{"formula": "Ni2CuSn", "sg": "Fm-3m", "case": "+2% [110] uniaxial strain", "xc": "PBEsol+DMFT", "Sommerfeld parameter γ [mJ/(mol K²)]": 6.000}
{"formula": "Ti5InGa3", "sg": "P63/mcm", "xc": "r²SCAN", "formation energy relative to the convex hull [meV per atom]": 86, "cohesive energy Ec [eV/atom]": 4.20, "total density of states (TDOS) at EF [per eV per atom]": 0.63, "bare Sommerfeld coefficient [mJ/(mol K²)]": 13.41, "theoretical density [g cm⁻³]": 6.27}
{"formula": "Rh4Pd", "sg": "Immm", "xc": "r²SCAN", "formation energy relative to the convex hull [meV per atom]": 54, "cohesive energy Ec [eV/atom]": 5.12, "total density of states (TDOS) at EF [per eV per atom]": 1.39, "bare Sommerfeld coefficient [mJ/(mol K²)]": 16.35, "theoretical density [g cm⁻³]": 12.34}
{"formula": "TaW3", "sg": "Immm", "xc": "r²SCAN", "formation energy relative to the convex hull [meV per atom]": 5, "cohesive energy Ec [eV/atom]": 8.06, "total density of states (TDOS) at EF [per eV per atom]": 0.34, "bare Sommerfeld coefficient [mJ/(mol K²)]": 3.20, "theoretical density [g cm⁻³]": 18.62, "formation energy with SOC [eV/atom]": -0.092}
{"formula": "NaCl-type CaTe", "xc": "LDA", "orientation-averaged linear thermal expansion coefficient αL(300 K) [ppm/K]": 14.47, "Grüneisen parameter at 300 K": 1.454, "molar heat capacity at constant pressure and 300 K [J/(mol K)]": 48.98, "entropy at 298.15 K [J/(mol K)]": 78.80, "observed": "standard entropy 80.8 J/(mol K) (B1, 298.15 K)"}
{"formula": "MgPd15Bi4", "sg": "P4/mmm", "xc": "r²SCAN", "formation energy relative to the convex hull [meV per atom]": 10, "cohesive energy Ec [eV/atom]": 3.90, "total density of states (TDOS) at EF [per eV per atom]": 0.42, "bare Sommerfeld coefficient [mJ/(mol K²)]": 20.0, "theoretical density [g cm⁻³]": 12.12, "formation energy with SOC [eV/atom]": -0.241}
{"formula": "Pd2AgAu3", "sg": "Fddd", "xc": "r²SCAN", "formation energy relative to the convex hull [meV per atom]": 0.0, "cohesive energy Ec [eV/atom]": 3.68, "total density of states (TDOS) at EF [per eV per atom]": 0.30, "bare Sommerfeld coefficient [mJ/(mol K²)]": 4.26, "theoretical density [g cm⁻³]": 15.27, "formation energy with SOC [eV/atom]": -0.129}
{"formula": "BaS2", "sg": "I4/mcm", "case": "element: Ba", "xc": "r²SCAN, harmonic", "ω_upper/ω_lower of the lowest phonon gap (r2SCAN, 1 if none)": 2.14, "zero-point vibrational energy (ZPVE) from the r2SCAN meta-GGA [meV per atom]": 30.8, "r2SCAN vibrational entropy at 298 K [J/(mol K)]": 109.8, "Ba phonon band center from r2SCAN [cm-1]": 87, "barium mean force constant ⟨F⟩ calculated with r2SCAN [N/m]": 71, "single-axis r.m.s. atomic displacement √⟨u²⟩ of Ba at T = 0 K (r2SCAN meta-GGA) [angstrom]": 0.0409}